At the r²SCAN level, monoclinic Y₈Se₃S₄ [C2/m, No. 12] shows a ΔH_f of -2.00 eV per atom.